Simulation summary

r2SCAN and r2SCAN+rVV10 gives YAgBi2S5 [Cmc21] a maximum polar LO phonon wavenumber of 334 cm⁻¹.
HSE06 hybrid DFT predicts that Au2CdSiSe4 [I-42m, No. 121] (fixed Ag2CdSiSe4 cell) has a calculated electronic band gap of 0.43 eV.